Computed values

Bi$_{2}$MoO$_{6}$ (No. 41), Ag$_{i}$ center by r²SCAN, against HSE06's band edges → donor energy level below the bottom of the conduction band 0.15 eV, energy separation between the deepest defect level and the nearest band edge 0.80 eV
Bi$_{3}$Ga$_{5}$O$_{12}$ (No. 230), Ni$_{i}$ center by r²SCAN, against HSE06's band edges → donor energy level below the bottom of the conduction band 1.45 eV, energy separation between the deepest defect level and the nearest band edge 2.05 eV